compound	symmetry	system	theory	remark	result
tetragonal Nb-Mo-Rh compound Nb<sub>2</sub>MoRh	P4/mmm	-	r²SCAN	-	width of hyperbolic range 0.00 eV; mean interband ε2 from 800 to 2500 nm 44
cubic perovskite BaNbO3	Pm-3m	at 600 K	r²SCAN	-	median free path (heat carriers) 8.3 nm; median speed (heat carriers) 3.2 km/s; median lifetime (heat carriers) 4.3 ps
cristobalite-type boron arsenate	-	H interstitial defect	r2SCAN with HSE06 band edges	-	transition level above valence band (+1/0) 4.30 eV; transition level below conduction band (+1/0) 2.56 eV; transition level above valence band (0/-1) 4.36 eV; transition level below conduction band (0/-1) 2.51 eV
tetragonal CsAuBr3 perovskite	I4/mmm	-	PBEsol	-	formation energy -0.9 eV per atom
Nowotny–Juza AsLiMg	-	-	r²SCAN	-	highest polar longitudinal frequency 347 cm-1
tetragonal strontium iridium gold germanide (Sr<sub>2</sub>IrAu<sub>3</sub>Ge<sub>4</sub>)	P-4m2	-	r²SCAN	-	mean Bader charge (Sr) 1.44 e; mean Bader charge (Ir) -0.88 e; mean Bader charge (Au) -0.88 e; mean Bader charge (Ge) 0.16 e
monoclinic sodium lithium indium oxide (Na<sub>3</sub>Li<sub>2</sub>InO<sub>4</sub>)	C2	-	GAM	doubtful: it includes the strain energy of another functional's geometry	formation energy -1.2 eV per atom
cubic Laves phase Zn<sub>2</sub>Zr	-	-	r²SCAN	-	permittivity at 633 nm (ε1) -5.6; permittivity at 633 nm (ε2) 18
monoclinic calcium manganese indium bromide (CaMnInBr<sub>5</sub>)	C2/c	-	r2SCAN+U+rVV10	-	magnetic moment 0.0 μB per atom
orthorhombic rhenium molybdenum selenide (ReMoSe<sub>4</sub>)	Cmm2	-	r2SCAN+rVV10	-	density of states within about 0.2 eV of the Fermi level 0.458 states/eV per atom
tetragonal BrCs<sub>2</sub>N<sub>3</sub>	P4/mbm	holes	HSE06+SOC	-	Seebeck coefficient at 600 K (doping 1e+18 per cm³) 727 μV/K; Seebeck coefficient at 600 K (doping 1e+19 per cm³) 528 μV/K; Seebeck coefficient at 600 K (doping 1e+20 per cm³) 330 μV/K; Seebeck coefficient at 600 K (doping 1e+21 per cm³) 138 μV/K
GdPdZn	P-62m	(11-21) surface	r²SCAN	-	surface energy 1.1 J/m²